First-principles data

Ti–Al glass (50 at.% Ti and 50 at.% Al) | r2SCAN (remark: a learned potential made the glass; some cells are partly ordered; this method failed its lab check) | total thermal conductivity k (100 K): 1.71 W/mK | total thermal conductivity k (150 K): 2.44 W/mK | total thermal conductivity k (200 K): 3.09 W/mK | total thermal conductivity k (250 K): 3.71 W/mK | total thermal conductivity k (400 K): 5.50 W/mK | total thermal conductivity k (500 K): 6.71 W/mK